alpha-VTeO4 (P21/c) | hybrid DFT (HSE06) | electronic part of the relative permittivity (εel) 4.47 | real part of the refractive index 2.12 | birefringence δ 0.127 | sub-gap reflectivity R 0.128 | electronic contribution to the polarizability 9.94 Å³ per formula unit
K3VO3S (P2_1/m), v_S center | r²SCAN with HSE06 band edges (remark: further charges may be stable) | PL band width W(300 K) for hole capture by the 0 state 0.51 eV
Mg2La3Al7 (R-3m), In_Al center (7-fold site), 1 in 28 | r²SCAN+D3(BJ) | substitution energy E_sub -0.1 eV
Rb3Nb2AsSe11 (Cc), on the r2SCAN+rVV10 structure | mTASK | calculated smallest direct gap 1.96 eV
α-AgAlO2 | RPA@r²SCAN | ΔHf -2.2 eV per atom
In2TeSe2 (I41md), Se vacancy | r²SCAN+rVV10 with HSE06 band edges | (+2/0) CTL above the VBM 0.37 eV | (+2/0) CTL below the CBM 1.83 eV | (0/-1) CTL above the VBM 1.84 eV | (0/-1) CTL below the CBM 0.36 eV | (-1/-2) CTL above the VBM 1.95 eV | (-1/-2) CTL below the CBM 0.25 eV
fcc Pt(111)/hexagonal AgCoO2(0001) stack | r²SCAN+rVV10 | shortest interatomic distance across the interface 2.69 Å | interface dipole 1.81 eV
RbCa2Cl5 (Immm) | r²SCAN+rVV10 shifted to the HSE06 gap | real part of the refractive index for E ∥ a at 589 nm 1.70 | refractive index along the b axis at 589 nm 1.72 | refractive index for 589 nm light polarised parallel to the c-axis 1.72
Y2Cu7Al3 (P2/m) | DFT (r2SCAN) | V/N 15 Å³/atom
Hf2CrAuC (P4/mmm), at 4 GPa | hybrid DFT (HSE06) | lowest Γ-point phonon frequency excluding acoustic modes (imaginary reported as negative) 91.55 cm-1
InSeF (C2/m), free carriers (electrons) | r²SCAN + spin-orbit coupling | thermoelectric power (TEP) at 300 K with doping of 1e+18 per cubic centimetre -317 μV/K | thermoelectric power (TEP) at 300 K with doping of 1e+19 per cubic centimetre -139 μV/K | thermoelectric power (TEP) at 300 K with doping of 1e+20 per cubic centimetre -38 μV/K
Al3O3N (R-3m), C on N's site, in the growth that favours it most | r²SCAN with HSE06 band edges | formation energy (charge 0, Fermi level at VBM) 2.45 eV | formation energy (charge -1, Fermi level at VBM) 5.33 eV
Li2ScReN4 (I212121) | DFT (r2SCAN) | E above hull 112 meV/atom | E_coh per atom 5.17 eV per atom | density 4.82 g/cm3 | formation energy with SOC -0.923 eV per atom
RbK3Zn2As2H2 (Pm), -2.4% uniaxial strain along [001] | evGW@r²SCAN | calculated band gap 3.2 eV
K2CaMgSb2 (P-4m2), at 600 K | r²SCAN+rVV10 | lattice thermal conductivity κL in the a direction 1.2 W/m·K | κph ∥ b 1.2 W/m·K | c-axis phonon thermal conductivity kph 0.63 W/m·K
C3Si (Pmma), +4.5% biaxial strain in the (001) plane | rSCAN | energy difference ΔE with respect to the unstrained lattice 55.93 meV/atom | mean in-plane stress σ∥ (positive = tensile) 24.25 GPa
Y5Au4Ga (P4/mmm) | DFT (r2SCAN) | bulk modulus 88 GPa
Pt2GaGe (Pmmn) | DFT (r2SCAN) | wavelength of the dip in reflectivity 490 nm | R at the reflectance dip 48 %
ordered Ge0.0625Si0.9375 (P-1), (21-1) surface, GeSi15 termination above GeSi15, from the bulk band edges | hybrid DFT (HSE06) | surface electron affinity χ 4.2 eV
NbPt3 (Pmmn) | DFT (r2SCAN) | wavelength of the dip in reflectivity 700 nm | R at the reflectance dip 54 %
LiTlScBr5 (C2/c) | r²SCAN+rVV10 | shortest Li–Br distance 2.47 Å | shortest Sc–Br distance 2.63 Å | shortest Tl–Br distance 3.24 Å
Tl2CuCrSe4 (C2/c) | r²SCAN+rVV10 | ΔHf -0.4 eV per atom
MgCo6AsP3 (Amm2), (122) surface, P termination above AsP | DFT (r2SCAN) | work function Φ 4.6 eV
amorphous (Al0.6Y0.4)2O3 | r²SCAN with HSE06's shift (remark: a learned potential made the glass) | calculated Tauc optical gap 5.634 eV | n(633 nm) 1.808
SrNi6P2 (Cmmm) | DFT (r2SCAN) | Js 0.17 T | spin polarisation P(EF) -7 %
amorphous Si92Ti8 oxide | r²SCAN+rVV10 (remark: a learned potential made the glass) | specific heat capacity in the harmonic approximation at 500 K 0.952 kJ/(kg K) | specific heat capacity in the harmonic approximation at 600 K 1.02 kJ/(kg K)
EuPdZn (Pnma) | DFT (r2SCAN) | second-order elastic constant C44 34.7 GPa | second-order elastic constant C55 25.9 GPa | second-order elastic constant C66 21.8 GPa
ordered Ba0.5Sr0.5Te (P4/mmm), at 2 GPa | DFT (PBEsol) | low-frequency dielectric constant 12
In2Se3 (Cc) | r²SCAN + spin-orbit coupling (remark: The undoped crystal's own electrons and holes change the coefficient by 10 μV/K or more up to 10¹⁸ per cm³ at 900 K, and the second set's often at heavier doping and lower temperature too. Those values hang on the gap, and on giving electrons and holes the same relaxation time. r2SCAN usually makes a gap too narrow. HSE06 gives these bands a gap of 1.43 eV) | relaxation-time-normalized electrical conductivity of the undoped crystal at 600 K 0.00026 ×10¹⁸ per Ω m s | relaxation-time-normalized electrical conductivity of the undoped crystal at 900 K 0.013 ×10¹⁸ per Ω m s
rhombohedral Bi2Se3 (R-3m) | r²SCAN+rVV10 | ΔHf -0.4 eV per atom; vs experimental value: formation enthalpy = -145.5 kJ/mol (298.15 K)
Ca2Pd3ZnGa4 (P-4m2) | DFT (r2SCAN) | reflectance (λ = 450 nm) 63 % | reflectance (λ = 550 nm) 67 % | reflectance (λ = 633 nm) 77 % | reflectance (λ = 650 nm) 78 %
TaPd4Cu3 (I4/mmm) | DFT (r2SCAN) (remark: metallic, and in good metals electrons carry most of the heat) | B/G 2.78 | vl 4.79 km/s | shear sound velocity 2.36 km/s | average sound velocity 2.65 km/s | θD 328 K | minimum lattice thermal conductivity 0.91 W/m·K